At the r2SCAN level, Ba5Re3O15Cl (P63cm) shows an E_f of -2.6 eV per atom.
At the r2SCAN level, CsCuS4 (C2/c) shows an E_f of -0.5 eV per atom.
At the rSCAN level, LT-TiPtGe shows an E_f of -0.9 eV per atom.
At the r2SCAN+rVV10 level, BaCuBr3 (Cc) shows an E_f of -1.6 eV per atom.
At the HSE06 level, CaY2ThO6 (P-3m1) shows an E_f of -3.6 eV per atom.
According to PBE, Nb2Cd (Fmmm) has an E_f of 0.1 eV per atom.
According to PET-OMat-S (machine-learned potential), antifluorite Rb2Se has an E_f of -1.1 eV per atom.
At the r2SCAN level, AgAuF4 (C2/m) shows an E_f of -1.3 eV per atom.
According to PBE, NbRuPtIr (P4mm) (remark: doubtful: it includes the strain energy of another functional's geometry) has an E_f of -0.2 eV per atom.
At the r2SCAN+rVV10 level, Ba2ZnAs2 (Ibam) shows an E_f of -1.2 eV per atom.
According to PBE, SrTcSi (P4/nmm) has an E_f of -0.3 eV per atom.
According to PBE, NaHf2N3 (P-3m1) has an E_f of -1.4 eV per atom.
At the optB86b-vdW level, SnI2 (Cmc21) shows an E_f of -0.5 eV per atom. Experimentally, SnI2 (C2/m) has a formation enthalpy of -143.5 kJ/mol (298 K).
At the LDA level, Heusler TiRu2Al (Fm-3m) shows an E_f of -0.7 eV per atom.
According to r2SCAN, TiCd (P4/nmm) has an E_f of -0.1 eV per atom.
At the r2SCAN level, TiSiSe (P4/nmm) (remark: doubtful: it relaxed to a cell whose proportions differ from the given one's by over 8%) shows an E_f of -0.9 eV per atom.
At the r2SCAN+rVV10 level, Ag2PtBr6 (I4/m) shows an E_f of -0.4 eV per atom. When Ag2PtBr6 (phase not stated) is measured, the formation enthalpy is -398 kJ/mol (single crystal, 298 K).
At the r2SCAN level, TiAgAl2 (P-6m2) shows an E_f of -0.2 eV per atom.
At the PET-OMat-S (machine-learned potential) level, Sc2InYN4 (Cmmm) shows an E_f of -1.3 eV per atom.
According to r2SCAN, CsGeF3 (R3m) has an E_f of -2.6 eV per atom.
According to r2SCAN, Pt2BeGa2Si (R3m) has an E_f of -0.5 eV per atom.
At the r2SCAN level, LaIr3Ga2 (P6/mmm) shows an E_f of -0.7 eV per atom.
According to r2SCAN, Ba2Sr2Cu2Fe2O9 (P4/mmm) has an E_f of -2.1 eV per atom.
According to r2SCAN, Nb2O5 (P2/m) has an E_f of -2.9 eV per atom. Experimentally, Nb2O5 (phase not stated) has a formation enthalpy of -1900 kJ/mol, or -2.8 eV/atom (298 K).
According to r2SCAN, Ti4Nb9 (I4/m) has an E_f of 0.0 eV per atom.
At the r2SCAN level, HfTi2B4 (Immm) shows an E_f of -1.0 eV per atom.
At the r2SCAN level, Lu4BiO4I (Cmmm) shows an E_f of -3.0 eV per atom.
At the PBEsol level, HfO2 (P42/nmc) (remark: doubtful: it includes the strain energy of another functional's geometry) shows an E_f of -3.7 eV per atom. Experimentally, HfO2 (phase not stated) has a formation enthalpy of -1118 kJ/mol (298 K).
According to r2SCAN, MnCo2Pt (P4/mmm) has an E_f of -0.2 eV per atom.
According to r2SCAN+U, Sr2FeO3F (P4/mmm) has an E_f of -2.8 eV per atom.
According to optB86b-vdW, In2SeS (R3m) has an E_f of -0.5 eV per atom.
According to r2SCAN, Nb4Ni4Si7 (I4/mmm) has an E_f of -0.7 eV per atom.